DFT results

PbAs2Te4 (space group No. 62) by r2SCAN+rVV10 -> net moment 0.00 μB/formula unit
InC2N3 (space group No. 2) by optB86b-vdW -> net moment 0.00 μB/formula unit
Hf2ZrO6 (space group P42/mnm) by HSE -> total magnetic moment per formula unit 0.00 μB
VFeSn (space group F-43m) by r²SCAN -> magnetic moment 0.76 μB per formula unit
LaCrSi2 (space group Cmcm) by r²SCAN -> magnetic moment 0.00 μB per formula unit
Zr6Ni7Sn6 (space group C222) by r²SCAN (remark: the magnetic order is undecided) -> total spin moment per formula unit 0.14 μB
TiMo6Co (space group No. 166) by r²SCAN -> net moment per formula unit 1.61 μB
SrSn2O5 (space group No. 19) by r²SCAN -> magnetic moment per formula unit 0.00 μB
Sr3La3Zn2RuO12 (space group No. 8) by r²SCAN -> total magnetic moment 0.00 μB per formula unit
Li13Zn4N7 (space group No. 160) by r²SCAN -> total spin moment 0.00 μB/formula unit
B2 PdMn (space group Pm-3m) by r²SCAN -> total spin moment 0.00 μB per formula unit
MnZnPI (space group No. 156) by GGA-PBE (remark: not the ground state) -> total magnetic moment 4.89 μB per formula unit
NaCdOF (space group No. 123) by r²SCAN -> magnetic moment 0.00 μB per formula unit
gadolinium(III) iodate (space group No. 14) by r²SCAN -> total magnetic moment 7.00 μB per formula unit
BiInTe2 (space group Fd-3m) by r2SCAN+rVV10 -> net moment 0.00 μB per formula unit
CdSbS2Br (space group C2/m) by r2SCAN+D4 -> net magnetic moment per formula unit 0.00 μB
Sr5Co2RuO10 (space group No. 139) by r²SCAN (remark: another spin order may be lower) -> net magnetic moment per formula unit 2.99 μB
HfTi2O5 (space group No. 12) by r2SCAN+U -> total magnetic moment per formula unit 0.00 μB
Zn15Ti16SnO48 (space group No. 146) by r2SCANh -> magnetic moment per formula unit 0.00 μB
Ba24Sn7O36(CO4) (space group No. 119) by HSE -> magnetic moment per formula unit 0.00 μB
silicon(II) sulfide (space group No. 62) by optB86b-vdW -> total magnetic moment 0.00 μB/formula unit
CrMnTe2 (space group No. 58) by LDA -> magnetic moment 0.00 μB per formula unit
La2PdO2Se2 (space group No. 71) by optB86b-vdW -> magnetic moment per formula unit 0.00 μB
Fe3Pd8 (space group No. 12) by r²SCAN -> total magnetic moment 12.23 μB/formula unit
MoRe (space group Pm-3m) by GGA-PBE -> magnetic moment 0.00 μB/formula unit
wolframite-type zinc tungsten oxide by r²SCAN -> magnetic moment 0.00 μB per formula unit
TaTi2NbO8 (space group No. 47) by HSE (remark: another spin order may be lower) -> net moment 2.00 μB/formula unit
MnCuZn2Sb2 (space group P-4m2) by r²SCAN -> net magnetic moment per formula unit 0.00 μB
MgTi2O2(PO4)2 (space group No. 14) by r2SCAN+rVV10 -> net moment per formula unit 0.00 μB
Ti6PoS14 (space group No. 148) by HSE06+D3 -> net magnetic moment per formula unit 0.00 μB
B2 ErZn (space group Pm-3m) by GGA-PBE (remark: not the ground state) -> magnetic moment 2.39 μB/formula unit
V2RuB2 (space group No. 65) by r²SCAN -> net moment 0.00 μB per formula unit